First-principles data

r2SCAN gives orthorhombic Ta7Mo (Pmmm) a dNN(Ta–Mo) of 2.76 Å and a minimum Ta–Ta interatomic distance of 2.81 Å.
r2SCAN predicts that monoclinic Ba2SiO4 (barium orthosilicate) (P21/m) has an electronic part of the relative permittivity (εel) of 3.05, an ε0 − ε∞ of 8.07, a refraction index of 1.75, a birefringence of 0.023, a R (below Eg) of 0.074 and an electronic part of the polarisability (αel) of 12.1 Å³ per formula unit. In experiments on Ba2SiO4 (Pnma), the refractive index is 1.81 (at 589 nm, least principal value).
PBE0 predicts that L12 FePd3 (Pm-3m) has a spin contribution to the Fe magnetic moment of 3.85 μ_B and a spin contribution to the Pd magnetic moment of 0.35 μ_B. As measured, FePd3 (Pm-3m) has an ordered moment of 2.7 μB (Cu3Au type, for Fe) and an ordered moment of 0.51 μB (Cu3Au type, for Pd, ordered state).
r2SCAN+U gives tetragonal BiFeO4 (I41md) a net spin moment of 0.0 Bohr magnetons per atom.
r2SCAN gives orthorhombic MgCu2Al5 (Immm) a calculated bandgap of 0.0 eV.
r2SCAN+U gives HgCrNpO6 (C2/c) an average Bader charge of Hg of 1.20 e, an average Bader charge of Cr of 2.06 e, an average Bader charge of Np of 2.82 e and an average Bader charge of O of -1.01 e.
r2SCAN predicts that tetragonal LaSc2Pd3 (P4/mmm) has a CIE 1976 lightness of 76, a redness (a*) of 3, a yellowness (b*) of 11 and a CIELAB chroma C* of 12.
r2SCAN predicts that the (001) surface of Be11Al2Si11P24 (C2) has a surface energy γ of 1.2 J/m².
r2SCAN gives monoclinic GeSi2S6 (C2/c) (T/K = 300) a wavenumber below which modes carry 50% of the heat in a polycrystal with 100 nm grains of 56 cm-1 and a wavenumber below which modes carry 90% of the heat in a polycrystal with 100 nm grains of 161 cm-1.
Boltzmann equation in r2SCAN gives ZnSe (zinc(II) selenide) (temperature: 300) a lattice thermal conductivity (κxx + κyy + κzz)/3 at 300 K in r2SCAN of 19.7 W/m·K, a smallest principal value of the lattice thermal conductivity tensor at 300 K from the Boltzmann transport equation with r²SCAN of 19.69 W/m·K, a max/min LTC anisotropy at 300 K (DFT-r2SCAN + BTE) of 1.00, a mean relative phonon linewidth at 300 K (BTE, r2SCAN) of 0.96 % and a relative coherence contribution to the lattice thermal conductivity at 300 K (BTE, r2SCAN) of 0.89 %. In experiments on it, the thermal conductivity is 18 W/(m K) (polycrystal, CVD).
r2SCAN predicts that monoclinic CaTaF7 (calcium heptafluorotantalate) (P21/m) has an elastic stiffness constant C44 of 43.6 GPa, an elastic stiffness constant C55 of 39.5 GPa, an elastic stiffness constant C66 of 13.1 GPa, an elastic stiffness constant C15 of -9.5 GPa, an elastic stiffness constant C25 of 3.5 GPa and an elastic stiffness constant C35 of 22.3 GPa.
r2SCAN+rVV10 predicts that Fdd2 Sr3As4(010) on P21/m V2O5(001) has a work of separation per unit area of 1.74 J/m², a shortest distance across the interface of 1.85 Å and an interface dipole Δ of -3.95 eV.
r2SCAN gives orthorhombic Li4CaZn2 (Cmmm) an average volume per atom of 21 Å³ per atom.
r2SCAN+rVV10 predicts that CaF2 (Pnma) has a modulus of rigidity (G) of 39 GPa and an elastic modulus (E) of 103 GPa. In the lab, CaF2 (Fm-3m) shows a Young's modulus of 96 GPa. In the lab, CaF2 (fluorite, Fm-3m) shows a shear modulus of 42.58 GPa (298 K, Hill average of single-crystal constants, pulse ultrasonic).
r2SCAN+U+rVV10 predicts that triclinic C4H20MnN4O18V6 (P-1) has an average spin moment ms per Mn site including the moments it induces of 5 μ_B.
r2SCAN predicts that LaScPt2Zn (I-4m2) (on the lattice of SrScPt2Zn) has a density of states within about 0.2 eV of the Fermi energy of 0.719 states/eV per atom, a directionally averaged bare plasma frequency of 3.866 eV, an in-plane Drude plasma frequency of 4.021 eV, a c-axis Drude plasma frequency of 3.537 eV, a bulk resistivity × MFP, directional mean of 13.97 10⁻¹⁶ Ω m² and a ρ0λ within the basal plane of 12.70 10⁻¹⁶ Ω m².
r2SCAN predicts that xenotime-type dysprosium arsenate (T/K = 600) has a lattice thermal conductivity along the a axis of 5.0 W/m·K, a lattice thermal conductivity along [010] of 5.0 W/m·K and a lattice thermal conductivity along the c axis of 6.3 W/m·K.
r2SCAN+rVV10 predicts that tetragonal In2GeSe (I-42d) has a specific heat (300 K) of 0.252 J/(g K).
r2SCAN gives Sc3RuCu2 (P4/mmm) an average interband contribution to Im(ε) in the 800–2500 nm range of 19.
r2SCAN+rVV10 predicts that monoclinic Tl3ScNp2Te6 (C2/m) has an E_form of -1.0 eV atom⁻¹.
r2SCAN+rVV10 shifted to the HSE06 gap predicts that triclinic C40H28N2NiO6 (P-1) has a n∞ of 1.96, an electronic part of the relative permittivity (εel) of 3.84, a n(589 nm) of 2.22, a static electronic birefringence of 0.558, an optical anisotropy Δn (589 nm) of 1.056 and a photon energy at which the direct absorption coefficient reaches 1 μm⁻¹ of 2.20 eV.
r2SCAN with HSE06 band edges predicts that a film of Ni2B on F-terminated diamond(111) (remark: this method failed its lab check) has a barrier height ΦBn of 1.03 eV and a barrier height ΦBp of 4.27 eV.
HSE06 predicts that cubic Ba2BiTaO6 (Fm-3m) has a lattice parameter a of 8.592 Å, a crystallographic density Dx of 7.965 g/cm³, a mean NN distance of 2.228 Å, a min. Ta–1NN distance of 1.984 Å and a longest Ta–neighbour distance in the first coordination sphere of 1.984 Å.
r2SCAN + SOC gives electrons in the conduction band of monoclinic Cu2MgSiTe3S (Cm) a maximum PF/τ at 300 K of 8.3 ×10¹⁰ W/(m K² s), a maximum PF/τ at 600 K of 25 ×10¹⁰ W/(m K² s) and a maximum PF/τ at 900 K of 39 ×10¹⁰ W/(m K² s).